When B_i in Ta4GaC2 (space group Cmcm) is calculated with DFT-r2SCAN, the binding energy for single-B insertion is -1.94 eV, the ΔV_rel(B_i) is 8.4 Å^3 and the change in total cell magnetisation on addition of one boron atom is 0.00 Bohr magnetons.